Simulation summary

r2SCAN meta-GGA run on ZrNiCu4 [F-43m] finished: wavelength (dip in reflectance) = 490 nm, reflectance (dip in reflectance) = 42 %
r2SCAN meta-GGA run on Ca2Pd2Au15 [R-3m] finished: absorption of a small sphere in water (400 to 700 nm) = 23 μm²/μm³, absorption of a small sphere in water (700 to 1350 nm) = 5.3 μm²/μm³
r2SCAN meta-GGA run on Fe5ZnB2 [I4/mcm], (001) surface finished: surface energy = 1.97 J/m²
r2SCAN meta-GGA run on Ca2Au4Ga3Ge [P-4m2] finished: elastic constant (C11) = 111 GPa, elastic constant (C12) = 53.5 GPa, elastic constant (C13) = 80.2 GPa, elastic constant (C33) = 123 GPa, elastic constant (C44) = 21.3 GPa, elastic constant (C66) = 17.4 GPa
r2SCAN with HSE06 band edges run on Ru2Si on InGaAs2(110) (remark: this method failed a lab check: a barrier's change between two contacts on one III–V crystal; this method failed a lab check: a barrier's change between two nitrides or other such compounds on Si or Ge) finished: electron barrier = -0.280 eV, hole barrier = 0.799 eV
r2SCAN meta-GGA run on SrHg2In2 [I4/mmm] finished: bulk modulus = 45 GPa
r2SCAN meta-GGA run on TlAuI6 [C2/m], (100) face, 7.2 Å thin film finished: surface ionization energy = 5.79 eV
r2SCAN meta-GGA run on Zr3Rh5 [Cmmm] finished: states at the Fermi level per eV per atom of its element (Zr 4d) = 0.25, states at the Fermi level per eV per atom of its element (Rh 4d) = 0.39